First-principles data

BiPbO2I2 (P4/mmm) was studied in r2SCAN+rVV10, where its cell volume (12 atoms) equals 315.0 Å³.
NiZr2Hf (P4/mmm) was studied in HISS, where its cell volume (Z = 1) equals 77.87 Å³.
SnAl2I6 (R3) was studied in rev-vdW-DF2, where its cell volume (hexagonal axes) equals 1091 Å³ and its number of atoms in the cell equals 27.
RhCsRb2F6 (Fm-3m) was studied in r²SCAN, where its cell volume (Z = 4) equals 832.7 Å³ and its volume per atom equals 20.82 Å³.
Within PBEsol, AlHf6N (R-3) is found to have a cell volume (hexagonal axes, Z = 3) of 445.7 Å³.
Within r²SCAN, Pt6NiRu (I4/mmm) is found to have a cell volume (Z = 2) of 233.0 Å³.
Within PBEsol, ErTiSi (P4/nmm) is found to have a cell volume (Z = 2) of 119.4 Å³ and a volume per atom of 19.90 Å³.
Within r2SCAN+rVV10, Ca3SbTe (Cmce) is found to have a cell volume of 1266 Å³ and a number of atoms in the cell of 40.
Within PBEsol, Pb2STe (C2/m) is found to have a cell volume of 465.9 Å³ and a number of formula units Z of 4.
Within PBE, ZrBaTe3 (P6_3/mmc) is found to have a cell volume (Z = 2) of 349.4 Å³.
SnNiCuIn (Pmn2_1) was studied in PBE, where its cell volume equals 141.9 Å³ and its number of formula units Z equals 2.
Within HSE06, Al2PtRhTi2 (P-6m2) is found to have a cell volume of 88.86 Å³ and a number of atoms in the cell of 6.
Within r²SCAN, In2Pd5Ni (P4/mmm) is found to have a cell volume (Z = 1) of 124.2 Å³.
Sn4Pt4Co3 (P3m1) was studied in SevenNet-0 (machine-learned potential), where its cell volume equals 184.5 Å³ and its number of atoms in the cell equals 11.
Ti2ZrPb3O9 (P4/mmm) was studied in r²SCAN, where its cell volume equals 194.6 Å³ and its number of formula units Z equals 1.
Within r2SCAN+rVV10, C10H8Cl2N2OPb (C2) is found to have a cell volume of 1173 Å³ and a number of formula units Z of 4.
Within r²SCAN, Ta2Nb5Co6 (R-3m) is found to have a cell volume (hexagonal axes, Z = 3) of 558.1 Å³ and a volume per atom of 14.31 Å³.
ordered ZrSe1.5Te0.5 (P-6m2) was studied in rVV10, where its cell volume equals 327.4 Å³ and its number of atoms in the cell equals 12.
Within SevenNet-0 (machine-learned potential), CrTaCN (Pmm2) is found to have a cell volume (4 atoms) of 39.44 Å³ and a volume per atom of 9.859 Å³.
Within AM05, In2PBi (I-42d) is found to have a cell volume of 498.7 Å³, a number of atoms in the cell of 16 and a volume per atom of 31.17 Å³.
CuZn3O4 (Cm) was studied in MACE-MPA-0 (machine-learned potential), where its cell volume (16 atoms) equals 197.0 Å³ and its volume per atom equals 12.31 Å³.
Within r²SCAN, Ta2Nb (Fd-3m) is found to have a cell volume of 451.4 Å³ and a number of formula units Z of 8.
Pd3S4 (Pm-3n) was studied in r²SCAN, where its cell volume equals 279.7 Å³ and its number of formula units Z equals 2.
Cs2Li3InS4 (P4222) was studied in r²SCAN, where its cell volume (Z = 8) equals 2012 Å³.
Ga2In2HgAs4S (R3m) was studied in r2SCAN+rVV10, where its cell volume (hexagonal axes) equals 761.4 Å³ and its number of formula units Z equals 3.
Within r2SCAN+rVV10, InCuBi2O6 (P-1) is found to have a cell volume (Z = 1) of 133.6 Å³ and a volume per atom of 13.36 Å³.
Within r2SCAN+U, Pt3ZnO7 (P2/m) is found to have a cell volume of 505.1 Å³, a number of formula units Z of 4 and a volume per atom of 11.48 Å³.
Within PBEsol, LiAu (P2_13) is found to have a cell volume of 119.0 Å³ and a number of formula units Z of 4.
Al6Ga3InSc2P12 (P1) was studied in LDA, where its cell volume equals 505.6 Å³ and its number of formula units Z equals 1.
Sn2PtIr (P-3m1) was studied in r²SCAN, where its cell volume (Z = 1) equals 79.40 Å³ and its volume per atom equals 19.85 Å³.
LaCuO3 (Pm-3m) was studied in HSE06, where its cell volume equals 56.30 Å³ and its number of formula units Z equals 1.
Within r²SCAN, Bi2SbS4 (Imma) is found to have a cell volume of 744.4 Å³ and a number of formula units Z of 4.